Simulation summary

Ac2PtO4 (#64); r2SCAN meta-GGA; hull distance: 32 meV atom⁻¹; cohesive energy per atom: 6.19 eV atom⁻¹; volumetric mass density: 10.24 g/cm^3; DFT+SOC formation energy: -2.740 eV atom⁻¹
Pd2BiTe (P-6m2); MS-PBEl (remark: doubtful: it includes the strain energy of another functional's geometry); E_form: -0.39 eV atom⁻¹
In4AsP3 (Amm2), (001) surface, ending in half a plane of In over AsP, from the bulk band edges; r2SCAN+rVV10; surface ionization energy: 4.82 eV
(101) Mn3GeC surface (#140), outermost layer a half-occupied layer of C, subsurface Mn; r2SCAN meta-GGA; Mn magnetic moment (topmost sites, within atomic spheres): 3.29 Bohr magnetons
Rb2HfH6 (#40); r2SCAN shifted to the HSE06 gap; absorption threshold for vertical transitions at α = 1 μm⁻¹: 4.30 eV; theoretical absorption edge offset above E_g: 0.25 eV; absorption threshold for vertical transitions at α = 10 μm⁻¹: 4.55 eV; coefficient of direct absorption for 589 nm light: 0.00 per μm; theoretical maximum power conversion efficiency of a 0.5 μm thick solar cell from direct absorption: 0.0 %
Y2Pd5Ag (#55); r2SCAN meta-GGA; yttrium 4d occupation number per atom: 2.0; normalized first moment of the occupied Y 4d projected density of states about E_F: -2.98 eV; palladium 4d occupation number per atom: 9.3; normalized first moment of the occupied Pd 4d projected density of states about E_F: -2.92 eV; silver 4d occupation number per atom: 9.8; normalized first moment of the occupied Ag 4d projected density of states about E_F: -5.08 eV
ordered Hg0.5Zn0.5Se (#122), Li-on-Hg substitution, in the growth limit that most favours this defect; r2SCAN+rVV10 with HSE06 band edges; formation energy in the +1 charge state with the Fermi level at the valence band maximum: 1.08 eV; formation energy in the 0 charge state with the Fermi level at the valence band maximum: 0.67 eV; formation energy in the -1 charge state with the Fermi level at the valence band maximum: 0.69 eV
Y3Ru2Ir (P4/mmm); r2SCAN meta-GGA; C11: 211 GPa; C12: 86.2 GPa; C13: 81.0 GPa; C33: 221 GPa; C44: 46.7 GPa; C66: 47.7 GPa
MoTi3Si4 (#25); DFT (PBEsol); lowest optical phonon frequency at Γ (imaginary shown as negative): 123.3 cm^-1
CdIr3 (#44); HSE06 hybrid DFT; volume: 15.0 Å^3/atom
(100) ZrCoCu2 surface (#139), slab thickness = 5.4 Å; HSE06 hybrid DFT; theoretical bandgap: 0.00 eV
melt-quenched amorphous HfO2, electrons trapped by the film itself; HSE06 hybrid DFT (remark: this method failed its lab check; a learned potential made the glass); σ[ε(0/-1)] over sites, level referenced to the VBM: 0.13 eV; σ[ε(-1/-2)] over sites, level referenced to the VBM: 0.27 eV; σ[ε(0/-2)] over sites, level referenced to the VBM: 0.13 eV
Ti6O (#162), temperature: 600 K; r2SCAN meta-GGA; median free path ℓ of the phonons that carry heat: 10 nm; median group velocity of heat-carrying phonons: 2.9 km/s; median phonon scattering time for heat-carrying modes: 4.0 ps
VMo2O8 (#164); rev-vdW-DF2; mean density of states in a window of roughly ±0.4 eV centred on E_F: 0.283 states/eV per atom; spin polarisation in the vicinity of the Fermi level: 73.59 %; largest atomic spin magnetic moment: 0.812 Bohr magnetons
TiV2Mo6 (#12); r2SCAN meta-GGA (remark: metallic, and in good metals electrons carry most of the heat); K/G: 2.72; compressional wave velocity: 6.28 km/s; v_t: 3.12 km/s; Debye sound velocity v_D: 3.50 km/s; T_D: 422 K; κ_min: 1.1 W/(m K)
FeB-type TiB(001)/trigonal MgAl2C2(0001); r2SCAN+rVV10 (remark: this method failed a lab check: work of separation); ideal work of separation (W_sep): 2.79 J m⁻²